DFT results

Compound & Symmetry & Theory & Result \\
\hline
monoclinic SrPtSn & P2$_1$/c, no. 14 & r2SCAN & cell volume 319.7 Å³; number of formula units Z 4; volume per atom 26.64 Å³ \\
CoInSb & F-43m & PBEsol & cell volume 228.6 Å³; number of formula units Z 4 \\
ferberite (iron tungstate) & - & r²SCAN+U & cell volume 135.2 Å³; number of formula units Z 2 \\
orthorhombic V$_6$MnCo & Amm2, no. 38 & MACE-MPA-0 (machine-learned potential) & cell volume (48 atoms) 607.5 Å³; volume per atom 12.66 Å³ \\